* Li2C2 in No. 71: HSE06 magnetic moment per atom 0.00 μB per atom
* Y3Pd12In in P4/mmm: r²SCAN yttrium 4d density of states at the Fermi energy per eV per yttrium atom 0.36, palladium 4d density of states at the Fermi energy per eV per palladium atom 0.38, indium 5s density of states at the Fermi energy per eV per indium atom 0.12, indium 5p density of states at the Fermi energy per eV per indium atom 0.17